Calculated properties

According to r²SCAN, a neutral Va_P center in CuGa3P2Se2 (P-4m2) (P-rich) has a defect formation energy of 3.5 eV.